DFT results

Within r²SCAN, Zr₂Hf₃ (space group Cmcm) is found to have an energy above hull of 26 meV/atom, a cohesive energy of 6.09 eV/atom, a states at Fermi level of 0.68 per eV per atom, an unenhanced Sommerfeld coefficient of 8.00 mJ/(mol K²), a density of 10.45 g/cm³ and a formation energy with spin-orbit coupling of 0.006 eV/atom.